Calculated properties

| formula | space group | method | result | experiment |
|---|---|---|---|---|
| Ni8In2As | P4/mmm | r2SCAN | energy above the convex hull 33 meV atom⁻¹; atomization energy per atom 4.20 eV/atom; DOS(E_F) 0.63 per eV per atom; Sommerfeld constant without mass enhancement 16.4 mJ/(mol K²); density 9.18 g/cm^3 | - |
| triclinic RbZn2(HPO4)(PO4) | P-1, #2 | r2SCAN | C_v(50 K) 62 J/(mol K); C_v(100 K) 118 J/(mol K); C_v(200 K) 185 J/(mol K); C_v(298 K) 228 J/(mol K); C_v(600 K) 295 J/(mol K); C_v(1000 K) 323 J/(mol K) | - |
| BaIn2P2 | R-3m | PET-OMAD-S (machine-learned potential) | standard entropy at 298.15 K 185.10 J/(mol K) | - |
| orthorhombic CrNiAs2 | Pnnm, #58 | r2SCAN | energy above the convex hull 57 meV atom⁻¹; atomization energy per atom 3.77 eV/atom; DOS(E_F) 0.47 per eV per atom; Sommerfeld constant without mass enhancement 4.40 mJ/(mol K²); density 6.98 g/cm^3 | - |
| tetragonal ScHf2ZnN | P4/mmm, #123 | r2SCAN | energy above the convex hull 107 meV atom⁻¹; atomization energy per atom 5.52 eV/atom; DOS(E_F) 0.41 per eV per atom; Sommerfeld constant without mass enhancement 4.85 mJ/(mol K²); density 9.62 g/cm^3; spin-orbit-corrected formation energy per atom -0.915 eV/atom | - |
| monoclinic Pt2GeO6 | C2/m, #12 | r²SCAN+rVV10 | phonon entropy S_ph(50 K) 9.9 J/(mol K); phonon entropy S_ph(100 K) 32.4 J/(mol K); phonon entropy S_ph(200 K) 86.4 J/(mol K); phonon entropy S_ph(298 K) 139.5 J/(mol K); phonon entropy S_ph(600 K) 267.3 J/(mol K); phonon entropy S_ph(1000 K) 374.4 J/(mol K) | - |
| monoclinic La8PdAu2 | C2/m, #12 | r2SCAN | energy above the convex hull 27 meV atom⁻¹; atomization energy per atom 4.33 eV/atom; DOS(E_F) 0.85 per eV per atom; Sommerfeld constant without mass enhancement 22.0 mJ/(mol K²); density 7.88 g/cm^3; spin-orbit-corrected formation energy per atom -0.493 eV/atom | - |
| orthorhombic Ag2Au2Zn7 | Imm2, #44 | r2SCAN | energy above the convex hull 31 meV atom⁻¹; atomization energy per atom 2.19 eV/atom; DOS(E_F) 0.21 per eV per atom; Sommerfeld constant without mass enhancement 5.5 mJ/(mol K²); density 10.29 g/cm^3; spin-orbit-corrected formation energy per atom -0.119 eV/atom | - |
| MgSiO3 | Pbcn | r2SCAN | phonon entropy S_ph(50 K) 2.0 J/(mol K); phonon entropy S_ph(100 K) 11.5 J/(mol K); phonon entropy S_ph(200 K) 40.0 J/(mol K); phonon entropy S_ph(298 K) 68.0 J/(mol K); phonon entropy S_ph(600 K) 135.0 J/(mol K); phonon entropy S_ph(1000 K) 193.0 J/(mol K) | MgSiO3 (enstatite, Pbca): standard entropy 67.9 J/(mol K) (298 K) |
| cubic TaCo2 | Fd-3m, #227 | PBEsol+DMFT | γ 17.412 mJ/(mol K²) | - |
| rock-salt cobalt(II) oxide (CoO) | - | a learned potential, quasi-harmonic to first order, at constant pressure, on a structure that the potential relaxed and DFT didn't | heat capacity at constant pressure at 300 K by a learned potential 42.6 J/(mol K) | heat capacity 55.23 J/(mol K) (298 K) |
| NbAgCo3Ni | R3m | PBEsol+DMFT | γ 35.358 mJ/(mol K²) | - |